| Crystal | Symmetry | Theory | Net magnetic moment [μB per formula unit] |
|---|---|---|---|
| GaGe14As | F-43m, No. 216 | r2SCAN meta-GGA | 0.00 |